Calculated properties

Hf₄Te₃SH₄Br₄ (R3m) was studied in rev-vdW-DF2, where its cell volume V (hexagonal axes) equals 965.2 Å³ and its number of formula units Z equals 3.
C6H6S4 (P21) was studied in HSE06+D3, where its cell volume V equals 435.1 Å³, its number of atoms in the cell equals 32 and its volume per atom equals 13.60 Å³.
hexagonal TiB₂ was studied in PBE+D3, where its cell volume V (Z = 1) equals 24.84 Å³.
Within DFT-r2SCAN, Ti2W7N10 (P4/mmm) is found to have a cell volume V (Z = 1) of 209.0 Å³.
YHfSb (P4/nmm) was studied in DFT-r2SCAN, where its cell volume V equals 150.2 Å³ and its number of atoms in the cell equals 6.
K3CoF6 (P2/m) was studied in r²SCAN+U, where its cell volume V (Z = 2) equals 343.4 Å³.
BaCaTi₂O₆ (P4mm) was studied in r²SCAN+rVV10, where its cell volume V equals 121.7 Å³ and its number of formula units Z equals 1.
Within DFT (LDA), Sc2AlBiO6 (R3) is found to have a cell volume V (hexagonal axes, Z = 3) of 335.2 Å³.
Ni2HgSn (P-3m1) was studied in DFT-PBEsol, where its cell volume V equals 201.8 Å³ and its number of formula units Z equals 3.
GaAlNSb (R3m) was studied in DFT (LDA), where its cell volume V (hexagonal axes) equals 217.8 Å³ and its number of formula units Z equals 3.
Na₂La₂Sb₂O (I4/mmm) was studied in r²SCAN+rVV10, where its cell volume V equals 358.5 Å³ and its number of formula units Z equals 2.
LuIn3 (Pm-3m) was studied in DFT-PBEsol, where its cell volume V (Z = 1) equals 92.61 Å³.
Ta2S5 (Pmmn) was studied in MACE-MPA-0 (machine-learned potential) (remark: doubtful: it relaxed to a cell whose proportions differ from the given one's by over 8%), where its cell volume V equals 425.3 Å³ and its number of atoms in the cell equals 14.
Within MACE-MPA-0 (machine-learned potential), MgCdZn₂Se₄ (P3m1) is found to have a cell volume V of 419.0 Å³ and a number of formula units Z of 2.
Within DFT-PBEsol, RuPt (P4/mmm) is found to have a cell volume V (Z = 1) of 28.25 Å³.
Ca₂Au (Cmce) was studied in rev-vdW-DF2, where its cell volume V equals 396.6 Å³, its number of formula units Z equals 4 and its volume per atom equals 33.05 Å³.